Al2C2Cr3Zr (space group P3m1, No. 156) / PET-OMat-S (machine-learned potential) / unit-cell volume (Z = 1) 101.0 Å³
Rh5Ta2Ti (space group Pbam, No. 55) / r2SCAN / unit-cell volume (16 atoms) 238.9 Å³
CHfNTa (space group P3m1, No. 156) / MACE-MPA-0 (machine-learned potential) / cell volume 95.09 Å³ / number of atoms in the cell 8 / volume per atom 11.89 Å³
Al2RbSbTe2 (space group P-4m2, No. 115) / optB86b-vdW / cell volume V 197.1 Å³ / number of atoms in the cell 6
AlCHf2 (space group R-3m, No. 166) / AM05 / cell volume V (hexagonal axes) 194.4 Å³ / number of formula units Z 3
Fe6S11Zn2 (space group C2, No. 5) / r2SCAN / unit cell volume (38 atoms) 786.2 Å³ / volume per atom 20.69 Å³
B6Sb (space group R-3m, No. 166) / optB88-vdW / cell volume V (hexagonal axes) 438.4 Å³ / number of atoms in the cell 42
Ge2NbW2 (space group P4/mbm, No. 127) / r2SCAN / volume of the conventional unit cell (Z = 2) 158.4 Å³
HfMoO8Ti2 (space group C2/m, No. 12) / MACE-MPA-0 (machine-learned potential) / volume of the unit cell (Z = 2) 278.9 Å³
HP3-silicon disulfide / r2SCAN / unit cell volume 268.2 Å³ / number of atoms in the cell 12
S4TeZn5 (space group I-4, No. 82) / Stillinger-Weber (force field) / conventional cell volume (20 atoms) 432.3 Å³
AsAu2O8P (space group C2, No. 5) / SCAN+rVV10 (remark: doubtful: it relaxed to a cell whose proportions differ from the given one's by over 8%) / conventional cell volume 335.4 Å³ / number of atoms in the cell 24 / volume per atom 13.98 Å³
KS8Sb5 (space group Pc, No. 7) / r2SCAN+D4 / unit cell volume 1462 Å³ / number of formula units Z 4
Na2SiSe3 (space group Cmc21) / r2SCAN / cell volume 663.6 Å³ / number of formula units Z 4 / volume per atom 27.65 Å³
Au2HHf2 (space group P-4m2, No. 115) / r2SCAN / unit-cell volume 79.00 Å³ / number of formula units Z 1
WNb2Mo5 (space group I4/mmm) / r2SCAN / cell volume V 258.8 Å³ / number of formula units Z 2 / volume per atom 16.18 Å³